DFT results

Crystal  Space group  Functional  Field gradient Vzz (Mg) [×10²¹ V/m²]  Field gradient's asymmetry (Mg)  Quadrupole coupling size (Mg) [MHz]  Highest NQR line (Mg) [MHz]  Field gradient Vzz (H) [×10²¹ V/m²]  Field gradient's asymmetry (H)
MgH2F4  Fddd, #70  r2SCAN  -0.98  0.95  4.71  1.26  0.83  0.01